Computed values

We ran DFT (r2SCAN) on Cr₂Pd₄Pt₃ [C2/m] and found that its volume per atom is 14.8 Å^3/atom.
When ZrMnPd₆ [P4/mmm] is calculated with PBEsol+DMFT, the largest paramagnetic-state d-shell local moment at long times is 4.085 μB and the largest equal-time local magnetic moment of any d shell is 4.164 μB.
We ran DFT (r2SCAN) on InFeB₂O₆ [R3̄] (remark: not the ground state; without LO-TO splitting) and found that its highest phonon wavenumber at q = 0 (without LO–TO splitting) is 1230 1/cm.
When a neutral N interstitial in BaGaSbF [P4/nmm] (32-atom cell) is calculated with GAM (remark: doubtful), the DOS within ~0.4 eV of EF is 0.177 states/eV per atom.
When h-ZrRuP [P-62m] is calculated with DFT (PBEsol), the ΔHf is -1.21 eV atom⁻¹.
When Zn₃TeSe₂ [Cc] is calculated with r2SCAN+rVV10, the volume per atom is 24.2 Å^3/atom.
We ran r2SCAN+rVV10 on I4/mcm TlInSe2(110) on P63/mmc WSe2(0001) and found that its W_sep is 0.257 J/m^2, its d_min (film–substrate) is 3.56 Å and its interface dipole Δ is -0.0921 eV.
We ran r2SCAN+U on NaTiF₄ [Pbcn] and found that its antiferromagnetic ordering temperature is 9.6 K, its mean-field transition temperature TMF is 22 K, its Curie–Weiss temperature is -21 K, its width of the magnon spectrum is 11 meV, its fastest spin-wave speed is 5.0 km/s and its lowest magnon propagation speed is 0.10 km/s.
We ran r2SCAN+rVV10 on C₅H₈N₂ [P2₁/c] and found that its E_hull is 145 meV/atom, its atomization energy per atom is 4.55 eV atom⁻¹ and its calculated density is 1.24 g/cm3.
We ran r2SCAN+rVV10 on Ag₄ICl₈ [C2/m] and found that its main component Vzz of the EFG tensor at I is -170 ×10²¹ V/m², its asymmetry parameter of the electric field gradient at I is 0.01, its magnitude of the I quadrupole coupling constant is 2831 MHz and its highest pure quadrupole resonance frequency of iodine is 849 MHz.
When a self-localized hole in Ag₂ZnSiS₄ [Pc] is calculated with DFT (r2SCAN) (remark: no self-trapped carrier was found), the self-trapping energy is 0.00 eV.
We ran DFT (r2SCAN) on Zr₃Ge [P4₂/n] (remark: without LO-TO splitting) and found that its highest phonon wavenumber at q = 0 (without LO–TO splitting) is 244 1/cm.
We ran r2SCAN+rVV10 on La₄RhIrSe₂ [P2/m] and found that its Bader partial charge averaged over La sites is 1.54 e, its Bader partial charge averaged over Rh sites is -1.65 e, its Bader partial charge averaged over Ir sites is -1.81 e and its Bader partial charge averaged over Se sites is -1.34 e.
When Li₄CrGeO₆ [C2] is calculated with r2SCAN+U, the depth of the opposite-spin VBM below the overall VBM is 0.82 eV and the onset of opposite-spin states above the bottom of the conduction band is 1.55 eV.
We ran HSE06 + spin-orbit coupling on hole carriers in Ag₅VO₄F₂ [Amm2] and found that its thermoelectric power (TEP) at 300 K with doping of 1e+18 per cubic centimetre is 678 μV K⁻¹, its thermoelectric power (TEP) at 300 K with doping of 1e+19 per cubic centimetre is 479 μV K⁻¹, its thermoelectric power (TEP) at 300 K with doping of 1e+20 per cubic centimetre is 280 μV K⁻¹ and its thermoelectric power (TEP) at 300 K with doping of 1e+21 per cubic centimetre is 88 μV K⁻¹.
We ran DFT (r2SCAN) on Zr₂MoMn₂Fe [Cmcm] and found that its largest atomic magnetic moment is 3.07 μB, its net magnetization is 0.00 T, its magnitude of the spin polarization at the Fermi level is 0.00 % and its energy of the lowest non-ferromagnetic order relative to the ferromagnetic state is -58 meV per magnetic atom.